DFT results

r²SCAN+rVV10 run on Cd0.125Mg0.875GeAs2 in I-42d, statistically disordered mixed crystal finished: ΔH_mix = -0.2 meV atom⁻¹, symmetric Margules parameter W = -0.006 eV per shared site, crystallographic density D_x = 4.37 g/cm3, relative volume deviation from Vegard's law = 0.0 %
r2SCAN run on Zr5Ge0.75Sb2.25 in P63/mcm, statistically disordered mixed crystal finished: ΔH_mix = 3.9 meV atom⁻¹, symmetric Margules parameter W = 0.055 eV per shared site, net spin magnetic moment per atom = 0.01 μB/atom, crystallographic density D_x = 7.44 g/cm3, relative volume deviation from Vegard's law = 0.1 %